First-principles data

CsNaFe$_2$O$_4$ (#4)
functional: r²SCAN
cell volume V: 261.9 Å³
number of formula units Z: 2

PdAg15 (P-6m2)
functional: r2SCAN+rVV10
cell volume V: 268.8 Å³
number of atoms in the cell: 16
volume per atom: 16.80 Å³

antimony(III) iodide (#162)
functional: rVV10
cell volume V (8 atoms): 331.8 Å³

CaIn2O4 (Cmcm)
functional: r2SCANh
cell volume V: 350.9 Å³
number of atoms in the cell: 28

ruthenium monoaluminide (#166)
functional: MS2
cell volume V (hexagonal axes, 6 atoms): 82.69 Å³

Dy$_3$Li$_3$Si$_2$Ge (#189)
functional: MACE-MPA-0 (machine-learned potential)
cell volume V: 180.9 Å³
number of formula units Z: 1

Ru$_{11}$Rh (#25)
functional: GFN1-xTB (tight binding)
cell volume V (Z = 1): 169.0 Å³
volume per atom: 14.09 Å³

Bi$_2$GeTeO$_8$ (#13)
functional: r²SCAN
cell volume V: 294.7 Å³
number of formula units Z: 2
volume per atom: 12.28 Å³

Ga$_7$AlSb$_8$ (#216)
functional: r²SCAN
cell volume V: 1851 Å³
number of formula units Z: 4

HfSe$_4$ (#11)
functional: rev-vdW-DF2
cell volume V: 256.5 Å³
number of formula units Z: 2

Mg3CdO4 (Pm-3m)
functional: PBEsol
cell volume V: 84.92 Å³
number of atoms in the cell: 8

Sc$_4$SbTe$_4$ (#12)
functional: HSE06
cell volume V (18 atoms): 497.9 Å³

FeRh$_2$Al$_3$ (#123)
functional: PBEsol
cell volume V: 75.24 Å³
number of atoms in the cell: 6

Li$_4$AgI$_5$ (#82)
functional: r2SCAN+rVV10
cell volume V: 648.6 Å³
number of formula units Z: 2

BaZrSiO$_5$ (#15)
functional: HSE06
cell volume V (32 atoms): 458.9 Å³

KNaSe$_6$At$_2$ (#146)
functional: PET-MAD-S 1.6 (machine-learned potential)
cell volume V (hexagonal axes): 1199 Å³
number of formula units Z: 3

Ta$_5$NbN$_6$ (#189)
functional: PET-MAD-S 1.6 (machine-learned potential)
cell volume V: 137.2 Å³
number of formula units Z: 1

CrRu$_5$ (#38)
functional: r²SCAN
cell volume V (12 atoms): 158.8 Å³

L12-ordered NiPt$_3$
functional: PBEsol
cell volume V (Z = 1): 55.90 Å³

Ta$_3$Nb$_2$C$_5$ (#71)
functional: PBEsol
cell volume V: 219.6 Å³
number of formula units Z: 2
volume per atom: 10.98 Å³

SmIr$_3$B$_2$ (#191)
functional: r²SCAN
cell volume V (6 atoms): 81.36 Å³

Ti2ZnNi3Al2 (P-4m2)
functional: HSE06
cell volume V: 104.0 Å³
number of formula units Z: 1
volume per atom: 13.00 Å³

carbon dioxide phase III
functional: r2SCAN+D3(BJ)
remark: doubtful: two programs disagree under rVV10
cell volume V: 167.2 Å³
number of formula units Z: 4

rock-salt strontium monotelluride (#225)
functional: r²SCAN
cell volume V (Z = 4): 301.1 Å³
volume per atom: 37.64 Å³